crystal & space group & case & method & remark & formation energy [eV per atom] \\
\hline
Bi$_3$Pd$_{12}$Ni & P4/mmm, No. 123 & - & r²SCAN & - & -0.17 \\
TiNb3C2P2 & P3m1 & - & r²SCAN & - & -1.01 \\
Sr$_3$BO$_3$P & P6$_3$/mmc, No. 194 & - & r²SCAN & - & -2.57 \\
Sn$_4$S$_5$ & I4/m, No. 87 & - & r²SCAN & - & -0.39 \\
In$_5$Co$_2$Zr$_4$ & P2/m, No. 10 & - & r²SCAN & - & -0.40 \\
LiClF$_2$ & P6$_3$/mmc, No. 194 & - & LDA & - & -2.12 \\
NaPSe$_3$ & C2/m, No. 12 & - & AM05 & doubtful: it includes the strain energy of another functional's geometry & -0.43 \\
SrCaBi4O8 & Cm & - & r2SCAN+D3(BJ) & - & -1.91 \\
Al$_3$PtRh$_2$Zr$_3$ & P$\bar{6}$2m, No. 189 & - & r²SCAN & - & -0.99 \\
PdTi$_2$Zr & P4/mmm, No. 123 & - & GGA-PBEsol & - & -0.31 \\
TlMgInBr6 & P312 & - & r2SCAN+rVV10 & - & -1.21 \\
Ga3(SeO4)2F5 & C2/c & - & HSE & - & -1.63 \\
Sn$_2$CoLa$_4$ & I4/mmm, No. 139 & - & r²SCAN & - & -0.60 \\
Mo0.744Sn0.256S2 & R3m & random alloy & r2SCAN+rVV10 & The semilocal gap was 0.12 eV narrower at other k-points than at the end members' valleys, so the gap is too wide by about that & -0.65 \\
Al$_4$BaSb$_2$O$_{12}$ & I4/m, No. 87 & - & r²SCAN & - & -2.75 \\
GaAu$_4$Mg$_2$ & C2/m, No. 12 & - & r²SCAN & - & -0.34 \\